[r2SCAN with spin–orbit coupling] NaCa₄B₃O₉ (space group No. 40), p-type carriers (remark: The holes are so heavy that they may hop rather than move in bands, which the calculation assumes): peak thermoelectric power factor per relaxation time at room temperature = 5.9 ×10¹⁰ W/(m K² s), peak thermoelectric power factor per relaxation time at 600 K = 4.6 ×10¹⁰ W/(m K² s), peak thermoelectric power factor per relaxation time at 900 K = 3.7 ×10¹⁰ W/(m K² s)
[r2SCAN+rVV10] ScPt₃ (111)/WN (0001): ideal work of separation = 5.90 J/m2, minimum distance across the interface d_min = 2.70 Å, contact potential across the interface = -0.38 eV
[r2SCAN+rVV10 shifted to the HSE06 gap] BiClF₂ (space group No. 63): threshold energy for direct absorption of 1 per micrometer = 4.70 eV, calculated onset–gap separation (E_onset − E_gap) = 0.16 eV, threshold energy for direct absorption of 10 per micrometer = 4.77 eV, direct optical absorption coefficient α at λ = 589 nm = 0.00 per μm, ideal solar cell efficiency for a 0.5 μm thick absorber with direct absorption only = 0.0 %
[r2SCAN with HSE06 band edges] ZrGa on CdSe(0001) (remark: this method failed its lab check): n-type SBH = -0.50 eV, p-type SBH = 1.92 eV